Calculated properties

DFT (r2SCAN) run on Ti5Ga2C3 in R-3m finished: zz component of the Ga electric-field-gradient tensor in its principal axis system = -15.5 ×10²¹ V/m², quadrupole asymmetry parameter for gallium = 0.00, magnitude of the Ga quadrupole coupling constant = 64.2 MHz, highest Ga NQR frequency = 32.1 MHz
r²SCAN+rVV10 run on Si2Te3 in P-31m finished: elastic shear modulus = 14.5 GPa, E = 37.8 GPa, Poisson's ratio σ = 0.30, volumetric mass density = 5.15 g cm⁻³, bulk modulus B = 27.5 GPa, AU = 4.0 [observed: Si2Te3 (hexagonal, P-31c): density = 4.5 g/cm³]
hybrid DFT (HSE06) run on SnBi2CaO6 in R3 finished: computed lowest direct band-gap energy E_dir = 4.305 eV
r²SCAN+rVV10 run on Ni2YLaTe5 in P21/m finished: E_f = -1.02 eV per atom
rVV10 run on C6N6Se3 in P21/m finished: hole effective mass (harmonic mean over directions) = 0.689 m_e
r²SCAN + spin-orbit coupling run on Cu2ZrP2 in P-3m1, hole-type charge carriers (remark: The undoped crystal's own electrons and holes change the coefficient by 10 μV/K or more up to 10²¹ per cm³ at 300 K, up to 10²¹ at 600 K and up to 10²¹ at 900 K, and the second set's often at heavier doping and lower temperature too. Those values, of which some even have their sign reversed, hang on the overlap, and on giving electrons and holes the same relaxation time. r2SCAN can close a real gap. HSE06 gives these bands no gap) finished: Seebeck coefficient at 300 K and a carrier concentration of 1e+18 cm⁻³ = -2 μV/K, Seebeck coefficient at 300 K and a carrier concentration of 1e+19 cm⁻³ = -2 μV/K, Seebeck coefficient at 300 K and a carrier concentration of 1e+20 cm⁻³ = -2 μV/K, Seebeck coefficient at 300 K and a carrier concentration of 1e+21 cm⁻³ = 3 μV/K
DFT (r2SCAN) run on Y5ScMg4 in P4/mmm, (001) surface, ending in Mg over Y, Mg, Y, Mg and Y finished: work function = 3.49 eV
DFT (r2SCAN) run on LaRh3Si2 in Imma, (110) surface, ending in half a plane of Rh over Si finished: E_surf = 1.84 J/m2